First-principles data

With r²SCAN, we obtain for CuNbO3F in P-1, no. 2 (T = 600 K) a median speed (heat carriers along the worst direction) of 1.5 km/s and a median lifetime (heat carriers along the worst direction) of 3.0 ps.